Computed values

Si6CGe5 (Cm) | GFN1-xTB (tight binding) | unit cell volume (Z = 2): 496.3 Å³
NbW intermetallic (Cmmm, #65) | PBE | unit cell volume (Z = 2): 67.48 Å³
Ag2KS4Sb (I-42m, #121) | HSE06+D3 | unit-cell volume: 382.7 Å³ | number of formula units Z: 2
Ba2Ge3Pd2Si3 (C2, #5) | PET-OMat-S (machine-learned potential) | unit cell volume: 424.6 Å³ | number of atoms in the cell: 20 | volume per atom: 21.23 Å³